Calculated properties

When crystalline Mo3AlN4/a-Al2O3 is calculated with r²SCAN (remark: a learned potential made the glass), the work function of the parted electrode is 3.406 eV and the unrelaxed work of separation is 1.629 J/m².
When largely disordered HfIr/a-HfSiO4, with 7 interfacial O atoms per nm² is calculated with r²SCAN (remark: a learned potential made the glass), the work function of the parted electrode is 4.125 eV.
When largely disordered CaCd on amorphous HfO2 with 7 O/nm² between them is calculated with r²SCAN (remark: a learned potential made the glass), the work function of the parted electrode is 3.161 eV.
We ran r²SCAN on HfMo/a-ZrO2 (remark: a learned potential made the glass) and found that its work function of the parted electrode is 3.65 eV and its unrelaxed work of separation is 3.78 J/m².